* NbW₂Se₄S₂ (R3m): r2SCAN+rVV10 sulfur 3p band centre (filled states only, Fermi level at zero) -3.20 eV
* CaIn₂As (Amm2): r2SCAN+rVV10 arsenic 4p band centre (filled states only, Fermi level at zero) -2.66 eV
* CsTl₂TeSe (P2₁/m): r2SCAN+rVV10 tellurium 5s band centre (filled states only, Fermi level at zero) -10.95 eV, Te 5p orbital occupancy per atom 4.4, tellurium 5p band centre (filled states only, Fermi level at zero) -2.20 eV, Se 4p orbital occupancy per atom 4.7, selenium 4p band centre (filled states only, Fermi level at zero) -2.10 eV
* PaSb2 (P4/nmm): r2SCAN+rVV10 antimony 5p band centre (filled states only, Fermi level at zero) -2.94 eV
* Sc2HfTiAs4 (P2/m): r2SCAN meta-GGA arsenic 4s band centre (filled states only, Fermi level at zero) -11.56 eV, As 4p orbital occupancy per atom 4.0, arsenic 4p band centre (filled states only, Fermi level at zero) -3.55 eV
* Yb₂Co₁₂P₇ (P-6): r2SCAN meta-GGA phosphorus 3p band centre (filled states only, Fermi level at zero) -5.44 eV
* Li2CrUSe4 (P2/m): r2SCAN meta-GGA selenium 4p band centre (filled states only, Fermi level at zero) -3.42 eV
* EuMn₂P₂ (P-3m1): r2SCAN meta-GGA phosphorus 3p band centre (filled states only, Fermi level at zero) -3.23 eV
* Cs₂LiEuI₆ (Fm-3m): r2SCAN+rVV10 iodine 5p band centre (filled states only, Fermi level at zero) -1.25 eV
* V3InSb5 (P6/mmm): r2SCAN+rVV10 antimony 5s band centre (filled states only, Fermi level at zero) -9.52 eV, Sb 5p orbital occupancy per atom 3.4, antimony 5p band centre (filled states only, Fermi level at zero) -3.29 eV
* La₈GeBi₃Te₄ (R-3m): r2SCAN+rVV10 tellurium 5s band centre (filled states only, Fermi level at zero) -12.01 eV, Te 5p orbital occupancy per atom 4.4, tellurium 5p band centre (filled states only, Fermi level at zero) -3.77 eV
* LaIr₄Se₈ (R-3m): r2SCAN meta-GGA selenium 4p band centre (filled states only, Fermi level at zero) -3.49 eV
* Li₂MnInS₄ (P2/m): r2SCAN meta-GGA sulfur 3p band centre (filled states only, Fermi level at zero) -2.91 eV
* Y₄As₂PS (P2/m): r2SCAN meta-GGA phosphorus 3p band centre (filled states only, Fermi level at zero) -3.16 eV, S 3p orbital occupancy per atom 4.7, sulfur 3p band centre (filled states only, Fermi level at zero) -5.04 eV